{"compound": "TiCo5", "space_group": "Cmmm", "method": "MEAM (force field)", "remark": "doubtful: it relaxed to a cell whose proportions differ from the given one's by over 8%; without LO-TO splitting", "highest zone-center phonon [cm-1]": 292}
{"compound": "HfScInAl", "space_group": "I4/mmm", "method": "r2SCAN", "remark": "without LO-TO splitting", "highest zone-center phonon [cm-1]": 306}
{"compound": "Cd3ZnSe4", "space_group": "R3m", "system": "at 3 GPa", "method": "HSE06", "remark": "without LO-TO splitting", "highest zone-center phonon [cm-1]": 236}
{"compound": "GaSc4N5", "space_group": "I4/m", "method": "PBEsol", "remark": "without LO-TO splitting", "highest zone-center phonon [cm-1]": 570}
{"compound": "InAlB2P4", "space_group": "Pmm2", "system": "at 7.5 GPa", "method": "PET-OMat-S (machine-learned potential)", "remark": "without LO-TO splitting", "highest zone-center phonon [cm-1]": 679}
{"compound": "RbVO2(IO3)2", "space_group": "P-1", "method": "r2SCAN", "remark": "without LO-TO splitting", "highest zone-center phonon [cm-1]": 963}
{"compound": "Cu2Sc2SO3", "space_group": "Cm", "method": "r2SCAN", "remark": "without LO-TO splitting", "highest zone-center phonon [cm-1]": 626}
{"compound": "Ti4C2SnP", "space_group": "P-6m2", "method": "PBEsol", "remark": "without LO-TO splitting", "highest zone-center phonon [cm-1]": 611}